DFT results

AM05 gives orthorhombic TiNiGe (Pnma) a unit cell volume (Z = 4) of 162.2 Å³.

PET-OMat-S (machine-learned potential) predicts that trigonal GaAlPSb (P3m1) has a unit cell volume of 100.5 Å³ and a number of formula units Z of 1.